First-principles data

- PtGeO₄ in C2/m, 300 K: r2SCAN+rVV10 frequency at which the normalised accumulated lattice thermal conductivity reaches 50% 83 cm⁻¹, frequency at which the normalised accumulated lattice thermal conductivity reaches 90% 196 cm⁻¹
- OsGe in Pnma: r²SCAN ρ 14.70 g/cm3, crystal binding energy relative to isolated atoms 5.88 eV/atom, DOS at the Fermi level 0.619 per eV per atom
- Zn₄CuPt₃Sr₂ in P4̄m2: r²SCAN magnitude of the Cu quadrupole coupling constant 25.8 MHz, highest pure quadrupole resonance frequency of copper 12.9 MHz
- GaCuHf₂ in Amm2: r²SCAN abs. cross section per particle volume (small sphere in water, 400–700 nm) 21 μm²/μm³, abs. cross section per particle volume (small sphere in water, 700–1350 nm) 6.6 μm²/μm³
- Au₂LaSr in Amm2: r²SCAN mean Bader effective charge QB of Sr 1.35 e, mean Bader effective charge QB of La 1.48 e, mean Bader effective charge QB of Au -1.42 e
- Fe2MoO4 in C2/m, at 300 K: r2SCAN+U median mean free path of heat-carrying phonons 92 nm, median phonon group velocity (heat-carrying modes) 3.1 km/s, median τ of heat-carrying phonons 23 ps
- Fr2Mg2Te3 in C2/m: HSE calculated minimum vertical gap between the valence and conduction bands 2.33 eV, calculated electronic band gap Eg with SOC included 2.17 eV, calculated direct gap Eg,dir with spin-orbit coupling included 2.20 eV
- CdPt₂Sr₂ in Immm: r²SCAN (remark: metallic, and in good metals electrons carry most of the heat) electronic thermal conductivity from the Wiedemann–Franz law at 300 K 49 W m-1 K-1, Pugh ratio (K/G) 2.45, longitudinal sound velocity 3.43 km/s, transverse speed of sound 1.77 km/s, average elastic wave velocity vm 1.98 km/s, Debye temperature 202 K, κph,min 0.45 W m-1 K-1